- FeGa intermetallic (P4/mmm): r2SCAN+DMFT at 600 K with a fixed double counting, paramagnetic, from the conductivity under 0.5 eV plasma energy of the conductivity under 0.5 eV by DMFT 3.83 eV